When the (010) surface of CaO2 (calcium peroxide) (C2/c) (3.5 Å thin film) is calculated with LDA, the surface ionization potential (IP) is 5.4 eV.

When gallium-site zinc (Zn_Ga) in GaRh2Sc4 (R-3m) (1 of 4 replaced) is calculated with r2SCAN+SOC, the energy of substitution is 0.6 eV.

We ran r2SCAN+rVV10 on BiNi3N (I-4m2) (remark: the magnetic order is undecided) and found that its maximum local magnetic moment is 0.25 Bohr magnetons, its magnetic polarization J is 0.07 T, its magnitude of the spin polarization at the Fermi level is 15 % and its ferromagnetic stabilization energy relative to the lowest competing magnetic order is 0.0 meV per magnetic atom.

We ran HSE06 on double perovskite Sr2AlTaO6 (Fm-3m) (-2.4% uniaxial strain along [001]) and found that its lowest optical-branch frequency at the BZ center (negative for an imaginary mode) is -37.06 1/cm.

When CaYMn4Ge4 (P4/mmm) is calculated with r2SCAN+SOC, the magnetic anisotropy constant K is 0.62 MJ/m³ and the magnetic anisotropy ΔE is 0.18 meV per magnetic atom.

When Al10Ru2Gd (Cmcm) is calculated with r2SCAN, the bulk elastic modulus is 123 GPa.

We ran r2SCAN on Ta3ZrN6 (130) (Pmc2_1) and found that its surface energy per unit area is 1.7 J/m².

When VAlKCl6 (P-31c) is calculated with r2SCAN+U+rVV10, the electron DOS effective mass is 19 m_0, the effective density of states at the conduction band edge at 300 K is 2.1e+21 per cm³, the CB1–CB2 separation within the CBM spin channel is 0.00 eV, the effective mass (holes) is 45 m_0, the density-of-states mass md* for holes is 21 m_0 and the effective density of states for holes at T = 300 K is 2.3e+21 per cm³.

We ran r2SCAN on BeZnSiO4 (02-21) (R-3) and found that its surface energy per unit area is 1.2 J/m².

When Cu3AsTe4 (I-42m) (+1% strain applied along the [100] axis) is calculated with HISS, the density of states within about 0.2 eV of the Fermi energy is 0.087 states/eV per atom.

When Cd5TeS4 (I-4m2) is calculated with r2SCAN+rVV10, the average linear thermal expansivity at T = 300 K is 3.0 ppm/°C, the mean coefficient of linear thermal expansion from 300 to 1000 K is 3.5 ppm/°C, the mean linear CTE at 300 K (full QHA) is 3.1 ppm/°C, the Grüneisen parameter γ at 300 K is 0.35, the rate of pressure rise with temperature at constant volume at 300 K is 0.51 MPa/K and the relative volume increase due to zero-point motion is 0.38 % of volume.

We ran r2SCAN on Si(111)/Y3Si5(0001) heterointerface with In atoms occupying Si sites (0.65×10¹⁴ atoms/cm²) (remark: a nearly equal site gives another shift; the reference site may not be converged; an idealized interface; this method failed its lab check) and found that its interfacial segregation energy (Si bulk reference) is -0.93 eV and its ΔE_seg (Y3Si5 bulk → interface) is 0.05 eV.

When the Gd/Ga2AsSb (001) metal-semiconductor junction is calculated with r2SCAN with HSE06 band edges (remark: this method failed a lab check: a barrier's change between two contacts on one III–V crystal; this method failed a lab check: a barrier's change between two nitrides or other such compounds on Si or Ge; 4f levels left out), the n-SBH is -0.13 eV and the p-SBH is 0.54 eV.

When B2 TcV (111) (Tc-terminated, with V beneath and, on the other side, V-terminated, with Tc beneath) is calculated with r2SCAN, the mean surface energy γ is 3.48 J/m² and the tensile surface stress averaged over both faces and all in-plane directions is 2.5 N/m.

When U2NiRbS4 (Cmcm) is calculated with r2SCAN, the U 5f-band center vs. EF (occupied states) is -0.80 eV, the S 3p electron count per atom (filled states) is 4.5 and the S 3p-band center vs. EF (occupied states) is -4.18 eV.

We ran r2SCAN with HSE06 band edges on hydrogen in an interstitial position (H_i) in Ge5Si11 (P1) (at the chemical potential limit most favorable to the defect) and found that its defect formation energy of the +1 charge state for EF at the valence band edge is 1.66 eV, its defect formation energy of the 0 charge state for EF at the valence band edge is 2.42 eV and its defect formation energy of the -1 charge state for EF at the valence band edge is 2.72 eV.

When 119Sn Mössbauer spectroscopy of Sn6Ni4La (Fmm2) is calculated with r2SCAN, the ⟨δ⟩ relative to CaSnO3 or SnO2 is 1.99 mm/s.

We ran r2SCAN on PdMgSi (100) (P2_1/c) (MgSi-terminated, with Pd beneath) and found that its out-of-plane displacement of outer magnesium atoms (positive away from the slab centre) is -0.17 angstrom and its out-of-plane displacement of outer silicon atoms (positive away from the slab centre) is 0.04 angstrom.

When Sn2InSc2 (P4/mbm) is calculated with r2SCAN, the PDOS(EF) of scandium 3d orbitals per eV per atom of Sc is 0.85, the PDOS(EF) of indium 5s orbitals per eV per atom of In is 0.30, the PDOS(EF) of indium 5p orbitals per eV per atom of In is 0.19, the PDOS(EF) of tin 5s orbitals per eV per atom of Sn is 0.071 and the PDOS(EF) of tin 5p orbitals per eV per atom of Sn is 0.28.

When holes in In2Te2Se (Cc) is calculated with r2SCAN+SOC, the largest ratio of power factor to scattering time at 300 K is 5.9 ×10¹⁰ W/(m K² s), the largest ratio of power factor to scattering time at 600 K is 17 ×10¹⁰ W/(m K² s) and the largest ratio of power factor to scattering time at 900 K is 26 ×10¹⁰ W/(m K² s).

When RhZn2 (Fddd) is calculated with r2SCAN, the R(450 nm) is 48 %, the R(550 nm) is 55 %, the R(633 nm) is 56 % and the R(650 nm) is 55 %.

When CoFe14Cr (Cmmm) is calculated with r2SCAN, the magnitude of CQ(Co) is 37.2 MHz and the highest NQR transition frequency for Co is 7.94 MHz.

When oxygen-site fluorine (F_O) in beta-lead(II) oxide (Pbcm) (at the chemical potential limit most favorable to the defect) is calculated with r2SCAN+rVV10 with HSE06 band edges (remark: further charges may be stable), the defect formation energy at mid-gap is -0.32 eV.

We ran PBEsol+DMFT on VWTa4 (P4/mmm) and found that its maximum dynamically screened moment of a d shell in the paramagnetic state is 0.504 Bohr magnetons, its maximum equal-time d-shell moment is 1.906 Bohr magnetons and its m*/m_band is 1.148.

We ran HSE06+SOC on the junction between GaSb and In0.8125Al0.1875As on a (001) InAs substrate and found that its CBO (In0.8125Al0.1875As − GaSb) is -0.680 eV, its VBO (GaSb − In0.8125Al0.1875As) is 0.658 eV, its calculated Eg(GaSb) is 0.610 eV and its calculated Eg(In0.8125Al0.1875As) is 0.589 eV.

We ran r2SCAN on the manganese–rhodium anti-site defect pair in Rh3MnLa2Ge4 (P-4m2) (charge: 0) and found that its energy required to interchange two atoms on nearby lattice sites is 0.19 eV.

We ran r2SCAN on HfScP2 (I4_1/amd) and found that its reflection dip wavelength λ_dip is 660 nm and its minimum reflectance of the dip is 30 %.

When RuAsTe (P2_1/c) is calculated with GW (G₀W₀@r2SCAN), the calculated smallest valence-to-conduction band separation at the same k-point is 1.61 eV, the Z factor at the valence band edge is 0.76, the Z(CBM) is 0.75, the calculated energy gap including spin-orbit interaction is 1.32 eV and the calculated lowest direct bandgap including spin-orbit interaction is 1.57 eV.

When NiLiNa3TeO6 (C2) is calculated with r2SCAN+U, the Ni-site μ_spin magnitude (incl. SOC) is 1.70 Bohr magnetons.

When germanium on the sulfur site (Ge_S) in α-germanium monosulfide is calculated with r2SCAN+rVV10 with HSE06 band edges (remark: further charges may be stable), the emission bandwidth at 300 K for electron capture by a center of charge 0 is 0.28 eV.

We ran r2SCAN+rVV10 on rhombohedral GeSb2Te4 (0001) on a rhombohedral Bi2Te3 (0001) substrate and found that its work of separation (WoS) is 0.33 J/m² and its shortest interatomic distance across the interface is 3.88 angstrom.

When a gold vacancy (V_Au) in AgAuF4 (silver tetrafluoroaurate) (I4/mcm) is calculated with r2SCAN with HSE06 band edges (remark: further charges may be stable), the number of singly occupied orbitals in the +1 charge state is 0.00, the number of singly occupied orbitals in the 0 charge state is 1, the number of singly occupied orbitals in the -1 charge state is 2 and the number of singly occupied orbitals in the -2 charge state is 1.